{"formula": "Mg2Hg4Se5S", "sg": "Cm", "xc": "r²SCAN", "cell volume V [Å³]": 666.2, "number of atoms in the cell": 24, "volume per atom [Å³]": 27.76}